Computed values

At the r²SCAN level, LaAgSi (Immm) shows a spectral position of the reflectivity minimum of 400 nm and a reflectivity at the dip wavelength of 35 %.
According to r²SCAN, Sc5NiRu4 (P4/mmm) has a L* of 69, a colour parameter a* of -4, a CIELAB b* (+ yellow, − blue) of 0.00 and a C* of 4.
According to r2SCAN + SOC, alpha-stannous sulfide (remark: The undoped crystal's own electrons and holes change the coefficient by 10 μV/K or more up to 10¹⁸ per cm³ at 600 K and up to 10¹⁹ at 900 K, and the second set's often at heavier doping and lower temperature too. Those values hang on the gap, and on giving electrons and holes the same relaxation time. r2SCAN usually makes a gap too narrow. HSE06 gives these bands a gap of 0.66 eV) has an intrinsic S_cc(300 K) of -669 uV/K, an intrinsic S_cc(600 K) of -432 uV/K and an intrinsic S_cc(900 K) of -348 uV/K.
According to r2SCAN+rVV10, Cu3Zn(OH)6Cl2 (P-3m1) has a convex hull distance ΔE_hull of 6 meV atom⁻¹, an E_coh per atom of 3.71 eV/atom and a density ρ of 3.72 g/cc.
At the r2SCAN+rVV10 level, Tl2SiSe3 (P-1) shows a per-axis rms displacement of Tl atoms from equilibrium at 0 K of 0.050 Å, a per-axis rms displacement of Si atoms from equilibrium at 0 K of 0.051 Å and a per-axis rms displacement of Se atoms from equilibrium at 0 K of 0.051 Å.
At the r²SCAN level, La2Pt3SnSi4 (P-4m2) shows an average Bader volume of La of 20.7 Å3, an average Bader volume of Pt of 24.2 Å3, an average Bader volume of Sn of 20.3 Å3 and an average Bader volume of Si of 14.3 Å3.
According to r2SCAN+rVV10, corrected for spin-orbit coupling, C15 HfV2 has a formation energy per atom of 0.03 eV/atom.
According to r2SCAN+rVV10, NbTeSe (R3m) has a hyperbolic spectral bandwidth Δ(ħω) of 0.08 eV and an absorptive part ε_2 of the interband dielectric function averaged from 800 to 2500 nm of 6.0.